HfPtSi in P6_3mc, no. 186 by r2SCAN+rVV10 -> cell volume (Z = 2) 100.2 Å³
NaCl-type magnesium selenide by BLYP+D3(BJ) -> cell volume (8 atoms) 158.4 Å³
WCo in P63/mmc by EAM (force field) -> cell volume 169.0 Å³, number of atoms in the cell 12
K6SbPTe8 in Amm2, no. 38 by PBE -> cell volume (32 atoms) 1275 Å³
thallic arsenate in Cmcm, no. 63 by r2SCAN+rVV10 -> cell volume (Z = 4) 328.8 Å³
Y3NiSn5 in P-62m by r²SCAN -> cell volume 219.8 Å³, number of atoms in the cell 9
NiMnFeTe3 in P2_1/m, no. 11 by r2SCAN+rVV10 -> cell volume (Z = 2) 279.0 Å³
ReMn3Zn4 in P4/mmm, no. 123 by PBEsol -> cell volume 105.4 Å³, number of atoms in the cell 8, volume per atom 13.17 Å³
zinc monoselenide in P6_222, no. 180 by HSE06+D3 -> cell volume (6 atoms) 119.6 Å³
Ca2CuAg in Amm2 by r2SCAN+rVV10 -> cell volume 198.8 Å³, number of atoms in the cell 8, volume per atom 24.85 Å³
BaTa4O6 in P4/mmm by r²SCAN -> cell volume (11 atoms) 143.1 Å³, volume per atom 13.01 Å³
HfTiSnO6 in P312, no. 149 by AM05 -> cell volume 102.8 Å³, number of formula units Z 1
NbPd8 in I4/mmm, no. 139 by SevenNet-l3i5 (machine-learned potential) -> cell volume 281.6 Å³, number of atoms in the cell 18
zirconium monosulfide in P4/nmm, no. 129 by r²SCAN -> cell volume 72.02 Å³, number of formula units Z 2
CuCd3AlTe5 in P1 by r2SCAN+rVV10 -> cell volume (Z = 1) 313.3 Å³
CsSmCdTe3 in Cmcm, no. 63 by r2SCAN+rVV10 -> cell volume (24 atoms) 908.6 Å³, volume per atom 37.86 Å³
Mg6CdAl in P4/mmm, no. 123 by PBEsol -> cell volume (Z = 1) 167.6 Å³
lithium chloride in Pm-3m, no. 221 by SevenNet-l3i5 (machine-learned potential) -> cell volume (Z = 1) 35.05 Å³
BaRuAs in P4/nmm, no. 129 by PBEsol -> cell volume (Z = 2) 165.9 Å³
Fe6PtNi in P-6m2 by r²SCAN -> cell volume (8 atoms) 100.6 Å³
LiCa3OsO6 in R-3c, no. 167 by RPBE -> cell volume (hexagonal axes) 849.4 Å³, number of atoms in the cell 66
B2 cobalt monoaluminide in Pm-3m, no. 221 by r²SCAN -> cell volume 22.45 Å³, number of atoms in the cell 2
YCoAl5 in P4/mmm, no. 123 by r²SCAN -> cell volume 119.4 Å³, number of atoms in the cell 7, volume per atom 17.06 Å³
IrSb3 in Im-3 by LAK -> cell volume (32 atoms) 845.5 Å³